{"formula": "CaAgAsO4", "sg": "I-4", "xc": "r²SCAN shifted to the HSE06 gap", "onset of direct absorption at 1 per μm [eV]": 4.09, "calculated onset above band gap [eV]": 0.59, "onset of direct absorption at 10 per μm [eV]": 6.34, "direct absorption at 589 nm [per μm]": 0.00, "efficiency of an ideal solar cell 0.5 μm thick by direct absorption [%]": 0.1}